compound & space group & functional & unit cell volume [Å³] & number of atoms in the cell \\
\hline
hexagonal Al3CdGe2La3 & P-62m, #189 & DFT (r2SCAN) & 214.8 & 9 \\